DFT results

Formula & Symmetry & Method & Remark & net magnetisation [μB per formula unit] \\
\hline
As2 Hg2 In1 Se6 & P-42c & r2SCAN+rVV10 & - & 0.00 \\
Ca3 O8 V2 & C2/m & r2SCAN+rVV10 & - & 0.00 \\
Hf1 Pt1 Se6 Te1 & P3m1 & r2SCAN & - & 0.00 \\
Ba2CuInS4 & P21 & r2SCAN & - & 0.00 \\
Sn2 Sr1 & P6_3/mmc & r2SCAN & - & 0.00 \\
O12 Os1 Y6 & R-3 & LAK & other calculations of this phase find no net moment & 2.00 \\
Ge2 Ho2 Rh1 & C2/m & r2SCAN & 4f moments left out & 0.00 \\
Mg1 Mn1 Mo1 O4 & Imm2 & r2SCAN & - & 0.00 \\
Ru5 Sm1 & P6/mmm & PBE & 4f moments left out & 0.00 \\
Al1 As1 O3 & R-3 & r2SCAN & - & 0.00 \\
NaCa3Zr4N8 & R-3m & r2SCAN & the magnetic order is undecided & 0.75 \\
Cu1 H6 Li1 Sr2 & Pm-3m & r2SCAN+rVV10 & - & 0.00 \\
B2 Fe1 Ni1 & Amm2 & BLYP & other calculations of this phase find no net moment & 0.82 \\
Au1 I1 Ni2 O6 & R3 & HSE06 & another spin order may be lower & 4.0 \\
Bi1 Li1 Sb1 & F-43m & LDA & - & 0.00 \\
YMn2Al10 & Cmcm & r2SCAN & - & 0.00 \\